DFT results

Task: estimate the r2SCAN+rVV10 result for Ba2Si3O8 [P21/c].
Answer: incompressibility 66 GPa

Q: What does PET-OMat, Reuss's bound at 300 K, on a structure that the potential relaxed and DFT didn't give for orthorhombic perovskite scandium orthoaluminate?
A: The incompressibility is 194 GPa.
When it is measured, the bulk modulus is 232 GPa (orthorhombic perovskite, 298 K).